r2SCAN meta-GGA predicts that corundum-type indium sesquioxide has a density ρ of 7.23 g/cm3, an energy relative to competing phases of 21 meV per atom and a cohesive energy of 4.49 eV per atom. In the lab, In2O3 (R-3c) shows a density of 7.3115 g/cm³ (α, corundum). In the lab, In2O3 (Ia-3) shows a cohesive energy of 4.46 eV per atom (heats of formation). r2SCAN meta-GGA predicts that VCoAs (Pnma, No. 62) has a density ρ of 7.95 g/cm3, an energy relative to competing phases of -1 meV per atom and a cohesive energy of 4.53 eV per atom. r2SCAN meta-GGA predicts that CrB-type scandium monosilicide (Cmcm, No. 63) has a density ρ of 3.35 g/cm3, an energy relative to competing phases of -78 meV per atom, a cohesive energy of 5.22 eV per atom and a D(EF) of 0.49 per eV per atom. In the lab, it shows a density of 3.36 g/cm³ (CrB type). r²SCAN+D3(BJ) gives C3H7PO2 (P-1, No. 2) a density ρ of 1.337 g/cm3, a mean distance to the closest neighbouring atom of 1.202 Å, a lattice constant a of 5.683 Å, a cell length b of 6.597 Å, a cell length c of 7.703 Å and a P-site bond length averaged over the 2 nearest neighbours of 1.414 Å.